Calculated properties

| Crystal | Space group | Functional | Result |
|---|---|---|---|
| LaCoN3 | C2/m | r2SCAN meta-GGA | lattice thermal conductivity in its best direction at 300 K by the Boltzmann equation in r2SCAN 4.02 W/(m K); rise in the lattice thermal conductivity in r2SCAN at 300 K with one isotope of each element 0 % |
| CdCu2SSiTe3 | Cm | r2SCAN meta-GGA | lattice thermal conductivity in its best direction at 300 K by the Boltzmann equation in r2SCAN 4.03 W/(m K) |